Formula	Space group	System	Functional	Remark	Result	experiment
AlGa5N2P4	#156	+1.6% (11-20) biaxial strain, out-of-plane dimension fixed	DFT (PBEsol)	-	min. optical phonon freq. at Γ (imag. as negative) 50.21 cm⁻¹	-
monticellite (CaMgSiO4)	Pnma	-	HSE06+D3	-	formation energy from the elements -3.16 eV per atom	formation enthalpy -2261.9 kJ/mol, or -3.349 eV/atom (298 K)
amorphous Si36As24Te40	-	-	r2SCAN+rVV10	a learned potential made the glass; its conductivities tend to be high	Cahill-Pohl minimum thermal conductivity at 300 K 0.33 W m⁻¹ K⁻¹; Cahill-Pohl minimum thermal conductivity at high temperature 0.34 W m⁻¹ K⁻¹; longitudinal wave velocity 2.80 km/s; transverse sound velocity 1.56 km/s	-
Yb2Te4O11	#15	-	r2SCAN meta-GGA	-	magnetization 0.096 T	-
argon (Ar)	#225	pressurized to 4 GPa	HSE06+D3	-	Poisson's ratio (Voigt–Reuss–Hill average) 0.361	Ar (solid, Fm-3m) at ambient pressure: Poisson's ratio 0.25 (0 K, sonic)
As8S3	#166	-	r2SCAN+D4, with independent particles	-	film extinction coefficient at 193 nm 2.25; real part of the film's complex refractive index at 193 nm 0.96	-
Os2Cr2O11	#166	-	r2SCAN+U+rVV10	-	calculated minimum vertical gap between the valence and conduction bands 0.29 eV	-
beryllium selenide (100) on top of hexagonal gallium nitride (10-10), lattice match 2	-	-	r2SCAN+rVV10	-	ideal work of separation 1.64 J/m²; minimum interfacial distance 1.60 Å; interface dipole potential step ΔV 0.393 eV	-
V2TbK2RbO8 (0001) surface	#164	a half-occupied layer of Rb termination above O, from the bulk band edges	r2SCAN meta-GGA	4f levels left out	VBM depth below vacuum 6.25 eV	-
ScTaNi2Pt4	Pmm2	-	r2SCAN meta-GGA	-	mean Bader charge on scandium atoms 1.67 e; mean Bader charge on tantalum atoms 1.73 e; mean Bader charge on nickel atoms 0.05 e; mean Bader charge on platinum atoms -0.87 e	-
Zr4Nb4Ni	Cmcm	-	r2SCAN meta-GGA	-	density ρ 7.64 g/cm^3; E_compound − E_competing phases 81 meV per atom; cohesive energy E_c 5.92 eV per atom; Fermi-level density of states 1.18 per eV per atom	-
C8H6ClN2S2	#4	-	r2SCAN+rVV10	-	nearest-neighbour bond length d(C–H) 1.08 Å; nearest-neighbour bond length d(C–N) 1.33 Å; closest C–C contact distance 1.38 Å; nearest-neighbour bond length d(N–S) 1.61 Å; nearest-neighbour bond length d(C–Cl) 1.73 Å	-
HfCuRbTe3	#11	-	r2SCAN+rVV10	-	energy above the convex hull 0.0 meV per atom; cohesive energy E_c 4.10 eV per atom; density ρ 6.32 g/cm^3; spin-orbit-corrected formation energy per atom -0.898 eV per atom	-
low quartz (silicon(IV) oxide)	-	substitutional C impurity at the O site adjacent to interstitial H (C_O–H_i)	HSE06 hybrid DFT	the host may rearrange around C_O–H_i(-3); C_O–H_i(-3) may not be converged; at or just beyond a band edge in HSE06	(−/3−) defect level above the top of the valence band 8.12 eV; (−/3−) defect level below the bottom of the conduction band -0.34 eV	-
CaAs	#189	n-type carriers	HSE06 with spin–orbit coupling	-	S at carrier concentration 1e+18 cm⁻³ and T = 300 K -436 μV K⁻¹; S at carrier concentration 1e+19 cm⁻³ and T = 300 K -248 μV K⁻¹; S at carrier concentration 1e+20 cm⁻³ and T = 300 K -104 μV K⁻¹; S at carrier concentration 1e+21 cm⁻³ and T = 300 K -37 μV K⁻¹	-
Ge3SeS2	#11	-	r2SCAN+rVV10	-	electric field gradient V_zz at Se -4.45 ×10²¹ V/m²; electric field gradient asymmetry η at the selenium nucleus 0.59	-